{"compound": "telluronevskite (Bi3TeSe2)", "method": "Meep, on r2SCAN+D4", "ER of the wire-grid polarizer (WGP) at 193 nm [dB]": 2.5, "wire-grid transmittance T at λ = 193 nm [%]": 15}
{"compound": "Tc2SeS3", "space_group": "P-1", "method": "r2SCAN+rVV10", "conduction-band effective mass [m₀]": 1.50}
{"compound": "Np2 Rb2 S5", "space_group": "Cmce, No. 64", "method": "HSE", "calculated Eg [eV]": 0.66}
{"compound": "Cd3 I3 P1", "space_group": "Pm, No. 6", "method": "r²SCAN", "calculated smallest valence-to-conduction band gap at the same k-point [eV]": 1.823}
{"compound": "Ba2Zn2Sb2O", "space_group": "P63/mmc", "system": "at 600 K", "method": "r2SCAN+rVV10", "a-axis lattice thermal conductivity [W/m-K]": 1.8, "lattice thermal conductivity κl in the b direction [W/m-K]": 1.8, "lattice thermal conductivity κl in the c direction [W/m-K]": 1.4}
{"compound": "Be1 Cd1 Te2", "space_group": "Cm, No. 8", "method": "r2SCAN+rVV10", "remark": "without LO-TO splitting", "highest optical phonon frequency at Γ [cm^-1]": 454}
{"compound": "Ag1 Al3 O5", "space_group": "P-3m1, No. 164", "method": "r²SCAN", "atomic volume [Å3/atom]": 10.0}
{"compound": "Mg2 S4 Se1 Zn3", "space_group": "I-4m2, No. 119", "system": "300 K", "method": "r²SCAN", "a-axis lattice thermal conductivity [W/m-K]": 16, "lattice thermal conductivity κl in the b direction [W/m-K]": 16, "lattice thermal conductivity κl in the c direction [W/m-K]": 8.6}
{"compound": "Bi1 Mn1 Rb1 Te3", "space_group": "P21/m, No. 11", "method": "r2SCAN+rVV10", "magnitude of the Bi quadrupole coupling constant [MHz]": 66.7, "highest ν_NQR(Bi) [MHz]": 11.1, "Vzz(Mn) [×10²¹ V/m²]": -1.18, "EFG asymmetry parameter η at the Mn site": 0.02, "magnitude of the Mn quadrupole coupling constant [MHz]": 9.42, "highest ν_NQR(Mn) [MHz]": 2.82}
{"compound": "Be1 C1 N2", "space_group": "I-4m2, No. 119", "system": "hydrogen interstitial, at the allowed chemical potentials that minimize its formation energy", "method": "r2SCAN with HSE06 band edges", "midgap formation energy [eV]": 1.71}
{"compound": "C2 Si1 Ti1", "space_group": "P63mc, No. 186", "system": "uniaxial strain ∥ [11-20]: +0.75%", "method": "GGA-PBEsol", "remark": "doubtful", "conduction-band effective mass [m₀]": 0.66}
{"compound": "alpha-Ge3N4 (11-20) surface", "method": "r²SCAN", "remark": "may be polar", "E_surf [J m⁻²]": 2.07}
{"compound": "Mn2 O4 Sn1", "space_group": "Imma, No. 74", "method": "r2SCAN+U", "G [GPa]": 52.2, "Young's modulus [GPa]": 140, "Poisson's ratio": 0.34, "density [g/cm³]": 5.51, "bulk modulus B [GPa]": 143, "universal anisotropy": 0.69}
{"compound": "Ag2 Mn1 O6 Te1", "space_group": "R3, No. 146", "method": "r2SCAN+U", "conduction-band effective mass [m₀]": 0.65}
{"compound": "Ge1 Na1 O4 Sm1", "space_group": "Pnma, No. 62", "method": "r²SCAN", "bulk modulus B0 [GPa]": 90}
{"compound": "C8H5LiO4", "space_group": "P21/c", "method": "HSE", "calculated Eg [eV]": 4.23}
{"compound": "K2 Sc2 Se6 U1", "space_group": "C2/m, No. 12", "method": "r2SCAN+rVV10 shifted to the HSE06 gap", "n(589 nm, E ⊥ ab)": 2.21, "refractive index for 589 nm light polarised at an angle of 16° to the b-axis": 2.51, "refractive index at 589 nm in a direction 16° from the a axis": 2.53}
{"compound": "Pd8InSb2", "space_group": "Cm", "method": "r²SCAN", "mean Bader effective charge QB of Pd [e]": -0.26, "mean Bader effective charge QB of In [e]": 0.78, "mean Bader effective charge QB of Sb [e]": 0.65}
{"compound": "Cd3(TeO3)2Br2", "space_group": "C2/m", "method": "r2SCAN with spin–orbit coupling", "r2SCAN band gap with spin-orbit coupling [eV]": 2.96}
{"compound": "BaPdO3", "space_group": "P63cm", "system": "at 600 K", "method": "r²SCAN", "κph [W/m-K]": 5.3, "lattice thermal conductivity without isotope scattering [W/m-K]": 5.7, "κL at 100 nm grain size [W/m-K]": 4.7, "thermal diffusivity due to phonons [mm²/s]": 2.0, "isochoric heat capacity per unit volume [MJ/(m³ K)]": 2.58, "heat-capacity-weighted anharmonic linewidth-to-frequency ratio in percent": 3.1}
{"compound": "Cu1 Ni12 Pt3", "space_group": "P4/mmm, No. 123", "method": "r²SCAN", "calculated Eg^SOC [eV]": 0.00}
{"compound": "Sr2Pd4CuSb3", "space_group": "P-4m2", "method": "r²SCAN", "ε2 at 3 eV excluding the intraband (Drude) term": 8.0, "ε2 at 5 eV excluding the intraband (Drude) term": 5.8}
{"compound": "Cl4 Mo1 O1 Tl1", "space_group": "C2, No. 5", "system": "isolated sheet, 1-layer", "method": "DFT-LDA", "remark": "doubtful", "cleaving energy [J m⁻²]": 0.31}
{"compound": "Rb3Ca2NpS6", "space_group": "C2/m", "method": "r2SCAN+rVV10", "electron effective mass along b [m₀]": 3.3, "conduction-band effective mass at 4° from the a axis [m₀]": 4.0, "electron m* at 4° relative to the a–b plane normal [m₀]": 7.9}